DFT results

| crystal | space group | method | formation energy [eV/atom] |
|---|---|---|---|
| CuRh₅Mg₆ | Immm | r²SCAN | -0.44 |
| Al₁₂Sr₇BaO₂₄Se₂ | R3m | HSE06 | -3.10 |
| Am₆TeO₁₂ | R3̄ | r²SCAN | -2.90 |
| InZn₄Mg | F4̄3m | r²SCAN | -0.01 |